When substitutional Gd in diamond cubic silicon [Fd-3m] (growth conditions giving the lowest defect formation energy) is calculated with r2SCAN with HSE06 band edges, the E_f(q = 0, E_F = E_VBM) is 4.02 eV and the E_f(q = -1, E_F = E_VBM) is 4.83 eV.
We ran r2SCAN with hybrid band edges on an amorphous Zr0.7Ti0.3O1.45N0.36/4H-SiC gate stack (remark: a learned potential made the glass; this method failed a lab check: barrier for electrons) and found that its electron injection barrier is -0.427 eV.
We ran r2SCAN on Ca2Ag3RuO6 [C2/m] and found that its elastic stiffness C44 is 9.8 GPa, its elastic stiffness C55 is 12.7 GPa, its elastic stiffness C66 is 40.5 GPa, its elastic stiffness C15 is 1.7 GPa, its elastic stiffness C25 is -1.9 GPa and its elastic stiffness C35 is -3.7 GPa.
When Y2Rh3Sb [P63/mmc] is calculated with r2SCAN, the elastic stiffness C11 is 249 GPa, the elastic stiffness C12 is 72.2 GPa, the elastic stiffness C13 is 97.8 GPa, the elastic stiffness C33 is 256 GPa and the elastic stiffness C44 is 32.0 GPa.
We ran r2SCAN with HSE06 band edges on a Ta-on-Mo substitution in Cu2MoO4 [Fddd] (growth conditions giving the lowest defect formation energy) and found that its E_f(q = 0, E_F = E_VBM) is 2.29 eV and its E_f(q = -1, E_F = E_VBM) is 2.43 eV.
We ran r2SCAN on Sr3HfTiO7 [I4mm] ((110) in-plane biaxial strain of +0.75%) and found that its cell volume per atom is 14.0 Å³ per atom.
When a (110) slab of potassium tetrafluoropalladate(II) (K2PdF4) [C2/m] (10.0 Å thin film) is calculated with HSE06, the surface electron affinity χ is 1.72 eV.
We ran r2SCAN on Sr2GeAsN [P21/m] and found that its electric field gradient V_zz at Ge is -16.9 ×10²¹ V/m², its EFG asymmetry parameter η at the Ge site is 0.34, its Ge quadrupolar coupling constant C_Q (absolute value) is 79.9 MHz, its max. NQR freq. (Ge) is 13.2 MHz, its electric field gradient V_zz at As is -13.7 ×10²¹ V/m² and its EFG asymmetry parameter η at the As site is 0.61.
We ran GW (G0W0 from r2SCAN) on double perovskite calcium orthotellurate and found that its calculated VBM–CBM gap is 6.33 eV.
We ran a dielectric-dependent hybrid + spin-orbit coupling on the β-(AlxGa1−x)2O3 (x = 0.125)/β-(AlxGa1−x)2O3 (x = 0.625) heterojunction on a (010) β-Al0.5Ga1.5O3 substrate (remark: this method failed a lab check: barrier for holes) and found that its barrier height for holes going from β-Al0.25Ga1.75O3 to β-Al1.25Ga0.75O3 is 0.0942 eV.
We ran r2SCAN on Sc3TaRu4 [I4/mmm] and found that its interband contribution to ε_2 at 0.5 eV is 26, its interband contribution to ε_2 at 0.75 eV is 18, its interband contribution to ε_2 at 1 eV is 7.0, its interband contribution to ε_2 at 1.25 eV is 6.2, its interband contribution to ε_2 at 1.5 eV is 14 and its interband contribution to ε_2 at 2 eV is 21.
When Cs2NaTlF6 [Fm-3m] is calculated with r2SCAN shifted to the HSE06 gap, the direct optical absorption onset E_onset at 10 μm⁻¹ is 6.36 eV, the direct optical absorption coefficient α at λ = 589 nm is 0.00 per μm and the theoretical maximum power conversion efficiency of a 0.5 μm thick solar cell from direct absorption is 0.0 %.
When TaCu4Au [F-43m] is calculated with r2SCAN, the cell volume per atom is 13.1 Å³ per atom.
We ran r2SCAN on Ca3MnAl3Si2 [P-62m] and found that its magnetization M is 0.40 μB/atom.
We ran HSE06 on a Sc-on-Hf substitution neighboring a Ta-on-Hf substitution in ferroelectric orthorhombic hafnium oxide (remark: some electrons of Sc_Hf–Ta_Hf(-8) may be the host's own; Sc_Hf–Ta_Hf(-8) may not be converged; some electrons of Ta_Hf(-5) may be the host's own; Ta_Hf(-5) may not be converged) and found that its binding energy of the complex for n-type limit, E_F = E_c (positive if bound) is -0.38 eV.
We ran r2SCAN + spin-orbit coupling on Be4H7Br [Pmn21] and found that its valence-band spin splitting Δ_v is 43 meV and its magnitude of the conduction-band spin splitting is 0.00 meV.
When BaAg2SnS2Se2 [C2] is calculated with HSE06, the calculated direct gap E_g,dir is 1.726 eV.
When Ti2CuAl3 [R-3m] (+2.25% biaxial strain parallel to (11-20), zero out-of-plane strain) is calculated with PBEsol, the lowest ω_opt(Γ) (< 0 if imaginary) is 106.2 cm⁻¹.
When Sr3AlP3 [Cmce] (T = 600 K) is calculated with r2SCAN+rVV10, the median MFP of heat-carrying phonons is 25 nm, the median v_g of heat-carrying phonons is 2.6 km s⁻¹ and the median relaxation time of heat-carrying phonons is 8.8 ps.
We ran r2SCAN+rVV10 shifted to the HSE06 gap on K3PmY2S6 [C2/m] and found that its index of refraction at 589 nm for light polarized perpendicular to the ab-plane is 2.16, its n (E ∥ b, λ = 589 nm) is 2.29 and its real part of the refractive index for E ∥ a at 589 nm is 2.29.
We ran r2SCAN on TaSnSb [Fddd] and found that its bulk elastic modulus is 119 GPa.
We ran r2SCAN on Ta2Nb4PtAl [Pmmm] and found that its density is 11.47 g/cm³, its decomposition energy ΔE_d (compound minus competing phases) is 28 meV per atom, its atomization energy per atom is 6.69 eV/atom and its total density of states (TDOS) at E_F is 1.32 per eV per atom.
When Bi3Te2Se [P-3m1] is calculated with r2SCAN+rVV10, the interband contribution to ε_2 at 0.5 eV is 18, the interband contribution to ε_2 at 0.75 eV is 16, the interband contribution to ε_2 at 1 eV is 16, the interband contribution to ε_2 at 1.25 eV is 18, the interband contribution to ε_2 at 1.5 eV is 23 and the interband contribution to ε_2 at 2 eV is 46.
We ran r2SCAN on YRu2CP [Cmcm] (remark: metallic, and in good metals electrons carry most of the heat) and found that its bulk-to-shear modulus ratio is 2.35, its longitudinal speed of sound is 6.47 km s⁻¹, its shear sound velocity is 3.37 km s⁻¹, its average elastic wave velocity v_m is 3.77 km s⁻¹, its Debye temperature T_D is 460 K and its κ_L,min is 1.2 W/m·K.
We ran r2SCAN on InAl3As2Sb2 [R3m] and found that its lowest ω_opt(Γ) (< 0 if imaginary) is 40.96 cm⁻¹.
When lead sesquioxide (Pb2O3) [Cmcm] is calculated with r2SCAN + spin-orbit coupling (remark: The undoped crystal's own electrons and holes change the coefficient by 10 μV/K or more up to 10¹⁸ per cm³ at 900 K, and the second set's often at heavier doping and lower temperature too. Those values hang on the gap, and on giving electrons and holes the same relaxation time. r2SCAN usually makes a gap too narrow. HSE06 gives these bands a gap of 1.86 eV), the undoped electrical conductivity over relaxation time along the a axis at 900 K is 0.0042 ×10¹⁸ per Ω m s and the b-axis electrical conductivity per relaxation time σ/τ of the undoped material at 900 K is 0.0046 ×10¹⁸ per Ω m s.
When PdSnSe4 [C2/m] is calculated with r2SCAN+rVV10, the valence-band density-of-states effective mass is 0.40 m₀, the effective density of states at the valence band edge at 300 K is 6.3e+18 cm⁻³ and the energy separation between the two highest valence bands is 0.66 eV.
When NaDySe2 [R-3m] (T = 600 K) is calculated with r2SCAN+rVV10, the wavenumber below which modes carry 50% of the heat in a polycrystal with 100 nm grains is 68 cm⁻¹ and the wavenumber below which modes carry 90% of the heat in a polycrystal with 100 nm grains is 139 cm⁻¹.
We ran r2SCAN on β-strontium disilicide [I41/amd] and found that its occupation n_3p per Si atom is 3.2 and its Si 3p-band center vs. E_F (occupied states) is -3.22 eV.
We ran r2SCAN on Au4In2Bi [C2/c] and found that its resistivity × MFP, worst axis is 20.2 ×10⁻¹⁶ Ω m².
We ran r2SCAN+rVV10 shifted to the HSE06 gap on Ca3TeS2 [P-3m1] and found that its calculated excess of the optical onset over the energy gap is 0.94 eV, its direct optical absorption onset E_onset at 10 μm⁻¹ is 3.84 eV, its direct optical absorption coefficient α at λ = 589 nm is 0.00 per μm and its theoretical maximum power conversion efficiency of a 0.5 μm thick solar cell from direct absorption is 3.3 %.
We ran r2SCAN+U shifted to the HSE06 gap on MnPa2MoO8 [I-4m2] and found that its direct optical absorption onset E_onset at 1 μm⁻¹ is 3.63 eV, its calculated excess of the optical onset over the energy gap is 0.50 eV, its direct optical absorption onset E_onset at 10 μm⁻¹ is 3.96 eV, its direct optical absorption coefficient α at λ = 589 nm is 0.00 per μm and its theoretical maximum power conversion efficiency of a 0.5 μm thick solar cell from direct absorption is 0.9 %.